{"formula": "hexagonal La₂O₃", "case": "Zr_La", "xc": "PBE0", "remark": "a level of Zr_La(0) may be missing", "metastable donor level (+1/0) above Ev [eV]": 5.18, "metastable acceptor level (0/-1) above Ev [eV]": 5.19}
{"formula": "θ-Al2O3", "sg": "C2/m", "case": "Mg on Al's site next to a vacancy of Al", "xc": "HSE06", "remark": "Mg_Al–v_Al can rearrange into a lower defect", "metastable acceptor level (0/-1) above Ev [eV]": 0.70, "metastable acceptor level (0/-1) below Ec [eV]": 5.87}
{"formula": "cubic Y₂O₃", "case": "V_Y-Ge_Y associate", "xc": "r2SCAN", "remark": "Ge_Y–v_Y(-4) may not be converged", "metastable transition level (-3/-4) above Ev [eV]": 3.53}
{"formula": "monoclinic ZrO₂", "case": "Mg_Zr-Cl_O associate", "xc": "r2SCAN", "remark": "the host may rearrange around Cl_O–Mg_Zr(+1)", "metastable double donor level (+2/+1) above Ev [eV]": -0.36, "metastable donor level (+1/0) above Ev [eV]": 0.66}
{"formula": "bixbyite In₂O₃", "case": "V_O-Sn_In associate", "xc": "r2SCAN", "metastable triple donor level (+3/+2) above Ev [eV]": 1.35, "metastable double donor level (+2/+1) above Ev [eV]": 1.28}
{"formula": "α-quartz GeO₂", "case": "Hᵢ-Si_Ge associate", "xc": "HSE06", "remark": "the host may rearrange around Si_Ge–H_i(-1)", "metastable acceptor level (0/-1) above Ev [eV]": 4.39, "metastable acceptor level (0/-1) below Ec [eV]": 1.08}
{"formula": "monoclinic Ga₂O₃", "case": "V_O-In_Ga associate", "xc": "r2SCAN", "metastable double donor level (+2/+1) above Ev [eV]": 2.04, "metastable donor level (+1/0) above Ev [eV]": 1.27}
{"formula": "beta-Si3N4", "sg": "P63/m", "case": "Ge on Si's site next to interstitial O", "xc": "r2SCAN", "metastable acceptor level (0/-1) above Ev [eV]": 1.73}
{"formula": "4H-SiC", "sg": "P63mc", "case": "B on C's site next to F on C's site", "xc": "HSE06", "metastable double donor level (+2/+1) above Ev [eV]": 1.60, "metastable double donor level (+2/+1) below Ec [eV]": 1.54, "metastable donor level (+1/0) above Ev [eV]": 1.31, "metastable donor level (+1/0) below Ec [eV]": 1.83}
{"formula": "ferroelectric orthorhombic HfO₂", "case": "Sr_Hf", "xc": "r2SCAN", "metastable acceptor level (0/-1) above Ev [eV]": 0.29, "metastable double acceptor level (-1/-2) above Ev [eV]": 0.42}
{"formula": "wurtzite AlN", "sg": "P6₃mc", "case": "Nᵢ-Hᵢ associate", "xc": "HSE06", "remark": "H_i–N_i(-4) may not be converged", "metastable transition level (-3/-4) above Ev [eV]": 4.53, "metastable transition level (-3/-4) below Ec [eV]": 1.06}
{"formula": "ceria (CeO₂)", "case": "Sc_Ce", "xc": "r2SCAN", "metastable acceptor level (0/-1) above Ev [eV]": 0.18}